Simulation summary

r2SCAN meta-GGA gives the potassium calcium plutonium oxide K$_{4}$CaPu$_{3}$O$_{8}$ [R$\bar{3}$m] a states at Fermi level with spin-orbit coupling of 0.49 per eV per atom.
r²SCAN+rVV10 gives the palladium platinum telluride PdPtTe$_{4}$ [P2/m] a states at Fermi level with spin-orbit coupling of 0.47 per eV per atom.
r²SCAN+rVV10 gives ordered Ta$_{5}$Se$_{0.5}$S$_{1.5}$ [P4mm] a states at Fermi level with spin-orbit coupling of 0.44 per eV per atom.
r2SCAN meta-GGA gives the hafnium platinum phosphide Hf$_{2}$PtP$_{2}$ [P6$_{3}$/mmc] a states at Fermi level with spin-orbit coupling of 0.20 per eV per atom and a cohesive energy with spin-orbit coupling of 5.97 eV/atom.
r2SCAN meta-GGA gives TlCuBr2F [P4/mmm] a states at Fermi level with spin-orbit coupling of 0.27 per eV per atom.
r2SCAN meta-GGA gives TlTe$_{2}$O$_{6}$ [Fd$\bar{3}$m] a states at Fermi level with spin-orbit coupling of 0.03 per eV per atom.
r2SCAN meta-GGA gives the strontium platinum copper phosphide Sr$_{2}$PtCuP$_{2}$ [P$\bar{6}$m2] a states at Fermi level with spin-orbit coupling of 0.28 per eV per atom.
r2SCAN meta-GGA gives Y3MgCuAu2In2 [Amm2] a states at Fermi level with spin-orbit coupling of 0.56 per eV per atom.
r2SCAN meta-GGA gives hexagonal TbIr3B2 [#191] a states at Fermi level with spin-orbit coupling of 0.31 per eV per atom.
r2SCAN meta-GGA predicts that Co$_{3}$AuAl$_{4}$ intermetallic [P4/mmm] has a states at Fermi level with spin-orbit coupling of 0.24 per eV per atom.
r2SCAN meta-GGA predicts that the tungsten ruthenium aluminum boride W$_{2}$Ru$_{5}$AlB$_{2}$ [P4/mbm] has a states at Fermi level with spin-orbit coupling of 0.21 per eV per atom and a cohesive energy with spin-orbit coupling of 6.56 eV/atom.
r²SCAN+rVV10 gives the lanthanum magnesium aluminum telluride La$_{2}$MgAlTe$_{5}$ [Cmc2$_{1}$] a states at Fermi level with spin-orbit coupling of 0.25 per eV per atom.
r2SCAN meta-GGA predicts that the scandium tantalum niobium carbide Sc$_{3}$Ta$_{2}$NbC$_{6}$ [C2/m] has a states at Fermi level with spin-orbit coupling of 0.13 per eV per atom and a cohesive energy with spin-orbit coupling of 7.39 eV/atom.
r2SCAN meta-GGA predicts that La$_{2}$Ag$_{2}$Sn$_{3}$ intermetallic [Cmcm] has a states at Fermi level with spin-orbit coupling of 0.26 per eV per atom.
r2SCAN meta-GGA gives YSc2Au4Si4 [Immm] a states at Fermi level with spin-orbit coupling of 0.22 per eV per atom.
r2SCAN meta-GGA gives Ti$_{3}$Pt$_{4}$Cu intermetallic [Pmma] a states at Fermi level with spin-orbit coupling of 0.46 per eV per atom and a cohesive energy with spin-orbit coupling of 5.66 eV/atom.
r2SCAN meta-GGA gives LaPdAu$_{2}$Zn$_{2}$ intermetallic [Cmmm] a states at Fermi level with spin-orbit coupling of 0.52 per eV per atom.
r²SCAN+rVV10 predicts that AuTeO4 [Cmmm] has a states at Fermi level with spin-orbit coupling of 0.42 per eV per atom.
r²SCAN+rVV10 predicts that La2Y2CSb2 [I4/mmm] has a states at Fermi level with spin-orbit coupling of 0.82 per eV per atom.
r2SCAN meta-GGA gives LaAu$_{2}$ intermetallic [P6/mmm] a states at Fermi level with spin-orbit coupling of 0.67 per eV per atom.
r2SCAN meta-GGA predicts that HfVGa intermetallic [P4/nmm] has a states at Fermi level with spin-orbit coupling of 0.77 per eV per atom.
r2SCAN meta-GGA predicts that Cu$_{2}$AuGa intermetallic [P4/mmm] has a states at Fermi level with spin-orbit coupling of 0.29 per eV per atom.
r2SCAN meta-GGA gives the lanthanum platinum silicide LaPtSi [P2$_{1}$3] a states at Fermi level with spin-orbit coupling of 0.46 per eV per atom and a cohesive energy with spin-orbit coupling of 5.78 eV/atom.
r2SCAN meta-GGA gives BaLa$_{2}$Pt$_{9}$ intermetallic [R$\bar{3}$m] a states at Fermi level with spin-orbit coupling of 0.70 per eV per atom.
r2SCAN meta-GGA gives the hafnium gallium nitride Hf$_{4}$GaN$_{2}$ [Cmcm] a states at Fermi level with spin-orbit coupling of 0.31 per eV per atom.
r2SCAN meta-GGA gives the nickel platinum antimonide Ni$_{6}$Pt$_{2}$Sb [P$\bar{1}$] a states at Fermi level with spin-orbit coupling of 1.01 per eV per atom.
r2SCAN meta-GGA predicts that AgGa$_{3}$Sn intermetallic [P2$_{1}$/m] has a states at Fermi level with spin-orbit coupling of 0.39 per eV per atom.
r2SCAN meta-GGA gives Hf$_{2}$RuPd intermetallic [P4/mmm] a states at Fermi level with spin-orbit coupling of 0.68 per eV per atom.
r2SCAN meta-GGA gives Ca$_{5}$ScAu$_{6}$ intermetallic [Cmmm] a states at Fermi level with spin-orbit coupling of 0.62 per eV per atom.
r2SCAN meta-GGA predicts that La8RuIr2Pd [P2/m] has a states at Fermi level with spin-orbit coupling of 0.87 per eV per atom.
r2SCAN meta-GGA gives FePd$_{5}$Pt$_{2}$ intermetallic [Pbam] a states at Fermi level with spin-orbit coupling of 0.88 per eV per atom.
r²SCAN+rVV10 gives the potassium uranium gold antimonide KUAu$_{2}$Sb$_{2}$ [P$\bar{3}$m1] a states at Fermi level with spin-orbit coupling of 0.25 per eV per atom.